AlBAs₂ (space group No. 115) was studied in r2SCAN, where its unit-cell volume equals 144.3 Å³ and its number of formula units Z equals 2.